Calculated properties

compound & space group & system & expt. & functional & remark & result \\
\hline
CaGa2P2 & P63/mmc & C on P's site & - & DFT-HSE06 & - & ε(0/-) − Ev 0.01 eV; Ec − ε(0/-) 0.75 eV \\
Ti3MoCu2 & P4/mmm & - & - & SG4 & - & DOS within ~0.2 eV of EF 1.211 states/eV per atom \\
CuIn2Se3Cl & P1 & neutral vacant Cl site, 35-atom host supercell & - & RS-DDH & - & computed largest gap near EF 1.371 eV; computed ε(lowest unoccupied) − ε(highest occupied) 0.379 eV; M_tot per cell 1 μ_B; largest local magnetic moment (spin contribution) 0.261 μ_B \\
Cs2AlP3O10 & P21/c & - & - & DFT-r2SCAN & - & effective mass of holes at 2° to the c-axis 3.9 m0; hole effective mass at 2° from the normal to the bc plane 14 m0; hole effective mass along b 19 m0 \\
GdSeI & Pmmn & - & - & DFT-HSE06 & - & computed energy band gap 3.08 eV \\
Cu2HgSnSe2S2 & Fmm2 & - & - & DFT-r2SCAN & - & Δa/a (%) per 1% ΔV/V 0.36; axial strain εb (%) at a volume strain of 1% 0.31; axial strain εc (%) at a volume strain of 1% 0.33 \\
RbSnSeS2 & P-1 & - & - & DFT-HSE06 & - & computed direct band gap 2.43 eV; bandgap calculated with spin–orbit coupling (SOC) 2.06 eV; computed spin-orbit-corrected direct band-gap energy 2.43 eV \\
BaCo2(PO4)2 & R-3 & - & - & r2SCAN+U and HSE06 & - & largest ωLO among the polar modes 1168 cm-1 \\
MgAl2TeO6 & C2/c & - & - & DFT-r2SCAN & - & elastic constant C46 6.7 GPa \\
S & P3_221 & - & S (sulphur, Fddd): size of the birefringence = 0.287 (at 589 nm, gamma minus alpha); S (α, orthorhombic, Fddd): refractive index = 2.0377 (at 589 nm, orthorhombic) & r2SCAN+rVV10 shifted to the HSE06 gap & - & refractive index in the long-wavelength limit 2.35; optical dielectric constant 5.54; refractive index at a wavelength of 589 nm 2.50; static electronic birefringence 0.660; 589 nm birefringence 0.793; constringence 12 \\
Gd2Ti2O7 pyrochlore & - & - & - & DFT-r2SCAN & - & mean atomic volume 12.0 Å³ per atom \\
CaBi6V4O20 & P-1 & antisite vanadium on the Bi sublattice, crystallographic site 2i, (x, y, z) = (0.2, 0.71, 0.67) & - & r2SCAN with HSE06 band edges & - & number of unpaired electrons (q = +2) 0.00; number of unpaired electrons (q = +1) 1; number of unpaired electrons (q = 0) 2; number of unpaired electrons (q = -1) 3; number of unpaired electrons (q = -2) 4 \\
InSnSb & Cm & - & - & r2SCAN+rVV10 & - & spectral width of the hyperbolic regime 0.00 eV; mean ε2 over 800–2500 nm (interband only, no Drude term) 71 \\
IrZnBi & I4/mmm & - & - & DFT-r2SCAN & - & per-atom electron population of the occupied Bi(6p) states 3.2; bismuth 6p band centre (filled states only, Fermi level at zero) -3.86 eV \\
Ag3MgF7 & C2/m & - & - & DFT-r2SCAN & has imaginary modes & minimum phonon frequency (negative if imaginary) -64 cm-1; max. phonon frequency 508 cm-1; highest LO phonon frequency at Γ 508 cm-1 \\
TiNi5Cu2 & I4/mmm & (1 0 0) facet, 7.2-Å-thick slab & - & DFT (LDA) & - & DOS within ~0.2 eV of EF 0.785 states/eV per atom \\